Formula	Space group	Case	Method	Remark	Result
Hf₂LuCaN₄	Imma	-	r2SCAN meta-GGA	-	density 10.39 g/cm³; energy above competing phases -1 meV/atom; cohesive energy 6.71 eV/atom; states at Fermi level 0.14 per eV per atom
VLiTe₂	C2/m	-	r2SCAN meta-GGA	-	resistivity times mean free path along worst axis 132 ×10⁻¹⁶ Ω m²; spin polarisation of current 45 %
Bi₂Se₃O₉	P2₁/c	-	r2SCAN meta-GGA	-	rms displacement along one axis at 0 K (Bi) 0.035 Å; rms displacement along one axis at 0 K (Se) 0.041 Å; rms displacement along one axis at 0 K (O) 0.066 Å
W₂ZnCuO₈	P1	-	r2SCAN and HSE06	-	strongest infrared line 744 cm-1; strongest infrared line's intensity 2346 km/mol; total infrared intensity 12317 km/mol; highest polar longitudinal frequency 937 cm-1
AgLaSrTe₂Se	Cmcm	-	r2SCAN+rVV10	-	energy of formation -1.59 eV per atom
BeRb₄Br₆	Cm	-	r2SCAN+rVV10	-	mean electron mass 0.39 electron masses
HgCu₂K₃F₉	P3̄m1	-	r2SCAN meta-GGA	-	states at Fermi level with spin-orbit coupling 0.12 per eV per atom
RhMg₃Ca₂	R3̄m	-	r2SCAN meta-GGA	-	colour CIELAB (L*) 82; colour CIELAB (a*) -2; colour CIELAB (b*) -3; colour CIELAB (C*) 3
Eu₂O₆S	C2/c	-	rVV10	-	energy of formation -2.53 eV per atom
arsenic-tellurium-selenium glass (15 at.% As, 34 at.% Te and 51 at.% Se)	-	-	r2SCAN+rVV10	a learned potential made the glass; this method failed its lab check; its conductivities tend to be low	Allen-Feldman thermal conductivity (100 K) 0.130 W/(m K); Allen-Feldman thermal conductivity (150 K) 0.135 W/(m K); Allen-Feldman thermal conductivity (200 K) 0.137 W/(m K); Allen-Feldman thermal conductivity (250 K) 0.138 W/(m K); Allen-Feldman thermal conductivity (400 K) 0.140 W/(m K); Allen-Feldman thermal conductivity (500 K) 0.140 W/(m K)
In₂PdIrSr	P4/nmm	-	r2SCAN meta-GGA	-	states at the Fermi level 0.49 per eV per atom
SnRuTi	Pnma	-	r2SCAN meta-GGA	-	states at the Fermi level 0.43 per eV per atom
Zr3SiO8	I-42m	Zr vacancy, site 4d at 0 0.5 0.25, in the growth that favours it most	r2SCAN with HSE06 band edges	further charges may be stable	formation energy with Fermi level at valence band top (charge +1) 5.67 eV; formation energy with Fermi level at valence band top (charge 0) 7.14 eV; formation energy with Fermi level at valence band top (charge -1) 8.81 eV; formation energy with Fermi level at valence band top (charge -2) 10.70 eV; formation energy with Fermi level at valence band top (charge -3) 12.19 eV; formation energy with Fermi level at valence band top (charge -4) 13.92 eV
MoWTeSe₃	P3m1	-	r2SCAN+rVV10	-	energy above hull 46 meV/atom; cohesive energy 4.70 eV/atom; density 8.17 g/cm³; formation energy with spin-orbit coupling -0.513 eV/atom
Y2Pt2Zn	Immm	-	r2SCAN meta-GGA	-	mean Bader charge (Y) 1.70 e; mean Bader charge (Pt) -1.69 e; mean Bader charge (Zn) -0.03 e
UAgSr₂S₅	Cmc2₁	-	r2SCAN+rVV10	-	mean Bader charge (Ag) 0.35 e; mean Bader charge (Sr) 1.55 e; mean Bader charge (U) 2.13 e; mean Bader charge (S) -1.12 e
amorphous SrTiO3	-	holes trapped by the film itself, mean over sites	HSE06 hybrid DFT	this method failed its lab check; a learned potential made the glass	effective correlation energy U (charge +1) -0.65 eV
C₁₇H₁₁NO	P1̄	-	r2SCAN+rVV10	-	energy above hull 231 meV/atom; cohesive energy 5.47 eV/atom; density 1.42 g/cm³
NpK₂GeS₄	P2/m	-	r2SCAN+rVV10	-	hole mass (along a) 0.40 m_e; hole mass (along b) 3.2 m_e; hole mass (normal to the ab plane) 21 m_e
monoclinic HfO2	P21/c	interstitial Al, in the growth that favours it most	r2SCAN with HSE06 band edges	further charges may be stable	formation energy with Fermi level at valence band top (charge +3) -8.44 eV; formation energy with Fermi level at valence band top (charge +2) -3.92 eV; formation energy with Fermi level at valence band top (charge +1) 0.27 eV
HfO₂(001) (Pbca) deposited on RuGe(100)	-	-	r2SCAN+rVV10 with HSE06 band edges	-	valence offset (film less substrate) -3.99 eV; conduction offset (film less substrate) 1.47 eV
Cr₃Ba₂As₂O₂	I4/mmm	(001) surface, outermost layer As, subsurface 2 Cr	r2SCAN meta-GGA	-	work function 5.17 eV
Pt(111)/ML GaTe contact	-	-	r2SCAN+rVV10 with HSE06 band edges	this method failed a lab check: a barrier's change between two contacts, against spectra	electron barrier 0.946 eV; hole barrier 1.18 eV
Sr₅BaO₆	C2/m	-	r2SCAN meta-GGA	-	highest phonon frequency 463 cm-1; highest longitudinal phonon frequency at gamma 463 cm-1; mean phonon frequency 210 cm-1; Debye temperature of the mean phonon frequency 403 K; widest phonon gap 0 cm-1; zero point energy 39.1 meV/atom
ZnAu₂Sc	Fm3̄m	-	PET-MAD-S 1.6 (machine-learned potential)	-	shear modulus (Hill average) 24.20 GPa; Young's modulus (Hill average) 67.46 GPa; elastic constant C11 121.7 GPa; elastic constant C12 98.48 GPa; elastic constant C44 39.40 GPa; Poisson's ratio (Hill average) 0.394
AgAl7	P4/mmm	-	DFT (PBEsol)	doubtful	density of states within about 0.2 eV of the Fermi level 0.380 states/eV per atom
In₅CuSe₈	P4̄2m	-	r2SCAN+rVV10	-	electron mass (in the ab plane) 0.12 m_e; electron mass (along c) 0.15 m_e
ZrLu₃	Pm3̄m	-	r2SCAN meta-GGA	-	volume 27.0 Å³ per atom
Ag₃RhCa₄	R3̄m	(101̄0) surface, 4.4 Å film	HSEsol	doubtful	density of states within about 0.2 eV of the Fermi level 0.473 states/eV per atom
Na₂CN₂	C2/m	-	PET-OMat-S+D3(BJ) (machine-learned potential)	-	volume 12.7 Å³ per atom
InS	R3m	-	r2SCAN meta-GGA	-	electronic permittivity 10.2; ionic permittivity 25.4; refractive index 3.20; birefringence 0.197; reflectance below the gap 0.274; electronic polarisability 8.71 Å³ per formula unit
GaAuCa	Pnma	-	MS-PBEl	-	density of states within about 0.4 eV of the Fermi level 0.461 states/eV per atom